Calculated properties

compound & space group & theory & result \\
\hline
Bi2MgSe4 & R-3m & HSE06 with spin–orbit coupling & undoped thermopower S at room temperature with relaxation time inversely proportional to the DOS -623 μV/K; undoped thermopower S at 600 K with relaxation time inversely proportional to the DOS -352 μV/K; undoped thermopower S at 900 K with relaxation time inversely proportional to the DOS -248 μV/K \\
La$_2$Mg$_5$Ag$_3$ & Cmc2$_1$ & DFT (r2SCAN) & calculated band-gap energy 0.00 eV \\